Computed values

Task: estimate the r2SCAN+rVV10 result for RbSc5Te8 (space group C2/m).
Answer: share of the heat-carrying phonons' scattering that is by four-phonon collisions at 300 K by the Boltzmann equation in r2SCAN 22 % and lattice thermal conductivity in its best direction at 300 K by the Boltzmann equation in r2SCAN 1.65 W/(m K)

Q: What does r2SCAN+rVV10 give for RbSrBi (space group P4/nmm) (temperature: 300)?
A: The share of the heat-carrying phonons' scattering that is by four-phonon collisions at 300 K by the Boltzmann equation in r2SCAN is 24 % and the free path beyond which half of the heat is carried at 300 K by the Boltzmann equation in r2SCAN is 5.0 nm.